First-principles data

| crystal | space group | system | theory | remark | result |
|---|---|---|---|---|---|
| AlMn | P4/mmm | pressure: 10 GPa | HSE06 | - | net spin moment 1.74 μB/atom |
| CuNZr₃ | Cmcm | - | PET-MAD-S 1.6 (machine-learned potential) | - | bulk elastic modulus 125 GPa |
| ScZr5 | Cm | - | PBEsol | - | frequency of the lowest Γ-point optical mode (negative values denote imaginary frequencies) 86.12 cm^-1 |
| Bi5CuS8 | C2 | - | GW (G0W0@HSE06) | - | quasiparticle weight at the valence band maximum 0.74; Z(CBM) 0.80 |
| fluorite-type AmO₂ | - | - | r2SCAN | - | magnetic polarization J 1.50 T; spin polarization at the Fermi level 100 % |
| Cd₄Hg₂STe₅ | P3m1 | (0001) plane strained biaxially by +2% | PET-OMAD-S (machine-learned potential) | - | cell volume per atom 33.6 Å³ per atom |
| Li₂O₄PTl | I-42m | - | SevenNet-l3i5+D3(BJ) (machine-learned potential) | - | frequency of the lowest Γ-point optical mode (negative values denote imaginary frequencies) 72.44 cm^-1 |
| FeIr₂ | P-3m1 | - | r2SCAN with spin–orbit coupling | - | magnetocrystalline anisotropy constant 12.0 MJ/m³; MAE 3.1 meV per magnetic atom |
| GeNi₃Y₂ | P6₃/mmc | - | r2SCAN | - | CIELAB lightness 79; a* value 1; CIE b* 0.00; C* value in CIELAB color space 1 |
| As₃MgPd₄Sr₂ | P-4m2 | - | r2SCAN | - | CIELAB lightness 76; a* value -5; CIE b* 20; C* value in CIELAB color space 20 |
| B2 InYb | - | - | r2SCAN | - | high-frequency edge of the phonon DOS 125 cm^-1; phonon band center 81 cm^-1; TD derived from the average phonon frequency 156 K; width of the largest phonon bandgap 0 cm^-1; zero-point energy 15.1 meV/atom; gravimetric heat capacity at constant volume (298 K) 0.171 J/(g K) |
| Cl₆HgNaSc | P-31c | - | r2SCAN+rVV10 | - | Sc–Cl nearest-neighbor distance 2.50 Å; Hg–Cl nearest-neighbor distance 2.67 Å; Na–Cl nearest-neighbor distance 2.79 Å |
| AuPd₂Sc₃ | P4/mmm | with the lattice vectors of Sc₃Pd₂Ni | r2SCAN+rVV10 | - | calculated band-gap energy 0.00 eV |
| EuLa₂S₄ | I-42d | - | r2SCAN+U | - | mean atomic spin moment of europium including its induced spin density 6.97 Bohr magnetons |
| Sc6IrO12 | R-3 | (10-11) surface, ending in 2 O over Sc, from the bulk band edges | r2SCAN | - | surface electron affinity 5.57 eV |
| Al₂MgO₆Sn | R3 | (0001) plane strained biaxially by +0.5% | r2SCAN | - | cell volume per atom 9.8 Å³ per atom |
| MnNbSi | P-62m | - | r2SCAN | - | net spin moment 0.00 μB/atom |
| ε-Co₃N | - | - | r2SCAN | - | bulk elastic modulus 203 GPa |
| Mg2C3 | C2/m | +1.5% biaxial strain in the (100) plane | r2SCAN | - | frequency of the lowest Γ-point optical mode (negative values denote imaginary frequencies) 218.2 cm^-1 |
| DyReB4 | Pbam | - | r2SCAN | - | mean ε2 over 800–2500 nm (interband only, no Drude term) 21 |
| TaNbRuCu | P2/m | - | MACE-MPA-0 (machine-learned potential) | - | frequency of the lowest Γ-point optical mode (negative values denote imaginary frequencies) 77.96 cm^-1 |
| IrIn6Bi2 | Amm2 | - | r2SCAN+rVV10 | - | n(Ir 5d) per atom summed over filled states 8.1; DOS-weighted average of E − EF over occupied Ir 5d states -2.80 eV; n(In 5s) per atom summed over filled states 1.2; DOS-weighted average of E − EF over occupied In 5s states -5.26 eV; n(In 5p) per atom summed over filled states 1.8; n(Bi 6s) per atom summed over filled states 1.7 |
| Sc9Al3N2 | P-3m1 | (10-10) surface, ending in half a plane of ScAl over 2 Sc | r2SCAN | - | surface relaxation Δz of the outer Sc atoms (relative to the slab center, outward positive) -0.16 Å; surface relaxation Δz of the outer Al atoms (relative to the slab center, outward positive) -0.25 Å |
| F₆SeSr | R-3m | - | r2SCAN shifted to the HSE06 gap | - | index of refraction at 589 nm for light polarized perpendicular to the c-axis 1.74; RI at 589 nm (along c) 1.79 |
| Rh2Pd3 | R-3m | - | r2SCAN | - | site-resolved magnetic moment (Rh) 0.15 Bohr magnetons |
| ZrCrAl | Imma | - | r2SCAN | - | ħω_p 2.00 eV; rms band velocity at the Fermi level 2.23 ×10⁵ m/s; bulk resistivity × electron mean free path 29.5 ×10⁻¹⁶ Ω m²; plasma frequency along the direction where it is lowest 1.73 eV; max. plasma freq. 2.40 eV; resistivity–mean free path product along the best axis 21.5 ×10⁻¹⁶ Ω m² |
| ClH₂HgN | Pmma | - | r2SCAN and r2SCAN+rVV10 | - | electronic dielectric constant 3.61; lattice contribution to the static dielectric constant 6.71; refractive index 1.90; birefringence 0.180; sub-bandgap reflectance 0.096; optical polarizability 8.29 Å³ per formula unit |
| amorphous Si37Ge10Te53 | - | - | r2SCAN+rVV10 | a learned potential made the glass | mass density 4.36 g/cc |
| Ir₂PtV₃ | Imma | - | r2SCAN | - | V 3d PDOS at EF (states/eV/V atom) 1.06; Ir 5d PDOS at EF (states/eV/Ir atom) 0.30; Pt 5d PDOS at EF (states/eV/Pt atom) 0.20 |
| Mg₃ZnZr₁₂ | P4/mmm | - | r2SCAN | - | ħω_max 33 meV |
| LiNbO3-type O₃TiZn | R3c | fluorine atom occupying an oxygen lattice site (FO) | r2SCAN with HSE06 band edges | further charges may be stable | photoluminescence linewidth at 300 K for recombination of a valence-band hole with the defect in charge state 0 0.64 eV |
| Ca₂Pt₄Sc₃ | P2₁/c | - | r2SCAN | - | ΔHf -1.15 eV atom⁻¹ |